DFT results

- CdPb4S3Se2 (space group R3m), (11-20)-plane biaxial strain: -0.75%: GGA-PBEsol energy relative to the unstrained cell 0.878 meV/atom, mean in-plane stress, positive in tension -0.696 GPa